* Ag2Be2F7 (space group C2/m): DFT-r2SCAN V_zz at the Ag nucleus -9.03 ×10²¹ V/m², Ag quadrupolar asymmetry parameter η_Q 0.44, V_zz at the Be nucleus 0.158 ×10²¹ V/m², Be quadrupolar asymmetry parameter η_Q 0.76, abs(C_Q) for Be 0.201 MHz, maximum beryllium nuclear quadrupole resonance (NQR) frequency 0.110 MHz
* V3OI7 (space group P3m1): r2SCAN+U+rVV10 m_n* parallel to the (001) plane 3.0 m_e
* Ta2Se (space group P4/nmm, No. 129): PBEsol + SOC ω_p (E ∥ a) 2.4 eV, ħω_p,c 1.9 eV
* Ir3MgB2 (space group P6/mmm, No. 191): DFT-r2SCAN λ_dip (reflectance) 730 nm, reflectance at the dip 37 %
* AgPtW (space group P4/nmm, No. 129): PET-OMat-S (machine-learned potential) second-order elastic constant C44 54.02 GPa, Poisson's ratio from the Hill-averaged bulk and shear moduli 0.336, longitudinal sound speed in the polycrystalline material 3.945 km/s, speed of sound (shear waves, polycrystal) 1.961 km/s, Debye temperature (elastic) 258.2 K
* Cd5OS4 (space group I-4m2, No. 119), F(S), Wyckoff 4f, x = 0, y = 0.5, z = 0.66, most favourable chemical potentials for this defect: r2SCAN with HSE06 band edges energy of defect formation with the Fermi level at the gap centre -0.10 eV
* Zn6CuNiBa2 (space group Fm-3m, No. 225): DFT-r2SCAN mean atoms-in-molecules (AIM) basin volume for Ba 27.1 Å^3, mean atoms-in-molecules (AIM) basin volume for Ni 16.3 Å^3, mean atoms-in-molecules (AIM) basin volume for Cu 17.2 Å^3, mean atoms-in-molecules (AIM) basin volume for Zn 21.2 Å^3
* PdCa3Ba (space group Pm-3m, No. 221), Ni(Pd), substitution level 1/8: AM05 electronic density of states near the Fermi level (within about 0.4 eV) 0.779 states/eV per atom
* ordered GeSe0.5S0.5 (space group P2_1/m, No. 11): r2SCAN+rVV10 Ge RMS displacement per axis at 0 K 0.048 Å, Se RMS displacement per axis at 0 K 0.046 Å, S RMS displacement per axis at 0 K 0.055 Å
* strontium pyroantimonate weberite: DFT-r2SCAN m*_DOS (electrons) 0.34 m_e, N_c at room temperature 4.9e+18 cm⁻³, ΔE to next CB 3.10 eV, effective mass of holes 2.1 m_e, valence-band density-of-states effective mass 3.5 m_e, effective valence band density of states (300 K) 1.6e+20 cm⁻³
* ZrRh3B (space group Pm-3m): DFT-r2SCAN reflectivity (450 nm) 63 %, reflectivity (550 nm) 45 %, reflectivity (633 nm) 45 %, reflectivity (650 nm) 45 %
* Cd3ZnTe4 (space group I-42m), temperature: 300, mass of: Zn, mass: 200.6: Boltzmann equation in r2SCAN+rVV10, with Zn's mass set to 200.6 Tr(κ_ph)/3 at room temperature from the phonon Boltzmann equation at the r2SCAN level, with one atomic species assigned a different mass 3.96 W/(m K), largest principal value of the r2SCAN BTE lattice thermal conductivity tensor at room temperature with the mass of one element artificially altered 4.06 W/(m K), smallest principal component of the lattice thermal conductivity tensor at room temperature from the Boltzmann transport equation with r²SCAN and a modified mass for one element 3.77 W/(m K), ratio of maximum to minimum directional lattice thermal conductivity at room temperature from the Boltzmann transport equation with r2SCAN and an altered atomic mass for one element 1.08, direction-averaged κ_L at room temperature without isotope scattering (r2SCAN phonon BTE, modified atomic mass for one element) 4.02 W/(m K), mean relative phonon linewidth at room temperature (BTE, r2SCAN, one element's mass changed) 2.45 %